{"compound": "carlfriesite (CaTe3O8)", "system": "point defect N_O, Wyckoff site 8f, x = 0.1, y = 0.09, z = 0.41, optimal growth conditions for forming this defect", "method": "r2SCAN with HSE06 band edges", "formation energy at the VBM for charge state +2 [eV]": 2.51, "formation energy at the VBM for charge state 0 [eV]": 4.22, "formation energy at the VBM for charge state -1 [eV]": 5.53}
{"compound": "Li8Ta2O9 (lithium tantalum oxide)", "space_group": "P-1", "system": "point defect O_i, at the chemical potential limit most favorable to the defect", "method": "r2SCAN with HSE06 band edges", "formation energy at the VBM for charge state +1 [eV]": 1.05, "formation energy at the VBM for charge state 0 [eV]": 2.50, "formation energy at the VBM for charge state -1 [eV]": 4.07, "formation energy at the VBM for charge state -2 [eV]": 6.63}
{"compound": "Ti3Sn7O20", "space_group": "Cmmm", "system": "Sn vacancy, site 4l at 0 0.5 0.1, in the growth that favours it most", "method": "r2SCAN with HSE06 band edges", "formation energy at the VBM for charge state +2 [eV]": 6.07, "formation energy at the VBM for charge state +1 [eV]": 5.78, "formation energy at the VBM for charge state 0 [eV]": 7.11, "formation energy at the VBM for charge state -1 [eV]": 8.48, "formation energy at the VBM for charge state -4 [eV]": 12.79}
{"compound": "BaGa2Se4 (barium gallium selenide)", "space_group": "Cccm", "system": "point defect H_i, at the chemical potential limit most favorable to the defect", "method": "r2SCAN+rVV10 with HSE06 band edges", "formation energy at the VBM for charge state +1 [eV]": 0.42, "formation energy at the VBM for charge state -1 [eV]": 4.25}
{"compound": "AuAsOS", "space_group": "P21", "system": "N on O's site, site 2a at 0.3 0.63 0.62, in the growth that favours it most", "method": "r2SCAN with HSE06 band edges", "remark": "further charges may be stable", "formation energy at the VBM for charge state 0 [eV]": 2.73, "formation energy at the VBM for charge state -1 [eV]": 3.75}
{"compound": "Zn2VN3", "space_group": "Cmc21", "system": "Zn on V's site, in equilibrium with the phases into which the crystal would decompose", "method": "r2SCAN with HSE06 band edges", "formation energy at the VBM for charge state +3 [eV]": 1.19, "formation energy at the VBM for charge state +2 [eV]": 1.77, "formation energy at the VBM for charge state +1 [eV]": 2.77, "formation energy at the VBM for charge state 0 [eV]": 4.31, "formation energy at the VBM for charge state -2 [eV]": 6.44, "formation energy at the VBM for charge state -3 [eV]": 8.40}
{"compound": "BiSb3Te6", "space_group": "Cm", "system": "Pb on Bi's site, in the growth that favours it most", "method": "r2SCAN+rVV10 with HSE06 band edges", "formation energy at the VBM for charge state 0 [eV]": 0.15, "formation energy at the VBM for charge state -1 [eV]": 0.15}
{"compound": "Y3Al5O12 garnet", "system": "point defect Ta_Al, 16a site, fractional coordinates 0, 0, 0, growth limit where the defect forms most readily", "method": "r2SCAN with HSE06 band edges", "formation energy at the VBM for charge state +2 [eV]": -7.22, "formation energy at the VBM for charge state +1 [eV]": -2.51, "formation energy at the VBM for charge state 0 [eV]": 2.98, "formation energy at the VBM for charge state -1 [eV]": 8.73, "formation energy at the VBM for charge state -2 [eV]": 15.05}
{"compound": "La2Ti2SiO9", "space_group": "C2/m", "system": "point defect Nd_La, 4i site, fractional coordinates 0.11, 0, 0.69, growth regime where this defect forms most readily", "method": "r2SCAN with HSE06 band edges", "formation energy at the VBM for charge state 0 [eV]": 0.05}
{"compound": "Mg2ZnTe3", "space_group": "Cc", "system": "Li on Mg's site, site 4a at 0 0.08 0, in the growth that favours it most", "method": "r2SCAN+rVV10 with HSE06 band edges", "remark": "further charges may be stable", "formation energy at the VBM for charge state 0 [eV]": 0.96, "formation energy at the VBM for charge state -1 [eV]": 1.49}
{"compound": "CuHg2AlTe4 (copper mercury aluminum telluride)", "space_group": "Pmn2_1", "system": "point defect Mg_Cu, at the chemical potential limit most favorable to the defect", "method": "r2SCAN+rVV10 with HSE06 band edges", "formation energy at the VBM for charge state +1 [eV]": -0.20, "formation energy at the VBM for charge state 0 [eV]": 0.80, "formation energy at the VBM for charge state -1 [eV]": 1.82}
{"compound": "ordered Mg0.5Zn0.5Se", "space_group": "P-4m2", "system": "point defect Al_Zn, at the chemical potential limit most favorable to the defect", "method": "r2SCAN+rVV10 with HSE06 band edges", "remark": "further charges may be stable", "formation energy at the VBM for charge state +1 [eV]": -1.88, "formation energy at the VBM for charge state 0 [eV]": 1.02, "formation energy at the VBM for charge state -1 [eV]": 4.57}
{"compound": "Al1 Br4 Cu1", "space_group": "P-42c, tetragonal", "system": "Tm substituting for Cu, host decomposition products as atomic reservoirs", "method": "r2SCAN+rVV10 with HSE06 band edges", "formation energy at the VBM for charge state +2 [eV]": 1.28, "formation energy at the VBM for charge state +1 [eV]": 2.95, "formation energy at the VBM for charge state 0 [eV]": 4.86, "formation energy at the VBM for charge state -1 [eV]": 8.69, "formation energy at the VBM for charge state -2 [eV]": 12.11}
{"compound": "KCaF3", "space_group": "Pnma", "system": "Nd on Ca's site, in the growth that favours it most", "method": "r2SCAN with HSE06 band edges", "formation energy at the VBM for charge state +1 [eV]": -6.43, "formation energy at the VBM for charge state 0 [eV]": 1.62, "formation energy at the VBM for charge state -1 [eV]": 10.13}
{"compound": "Ag2SnTe2S", "space_group": "Cmc2_1", "system": "point defect Al_Sn, at the chemical potential limit most favorable to the defect", "method": "r2SCAN+rVV10 with HSE06 band edges", "remark": "further charges may be stable", "formation energy at the VBM for charge state -1 [eV]": 1.09}
{"compound": "ZnSnP14", "space_group": "Pnma", "system": "C on P's site, site 8d at 0.02 0.58 0.85, in the growth that favours it most", "method": "r2SCAN with HSE06 band edges", "formation energy at the VBM for charge state +1 [eV]": 2.73, "formation energy at the VBM for charge state 0 [eV]": 2.36, "formation energy at the VBM for charge state -1 [eV]": 2.81}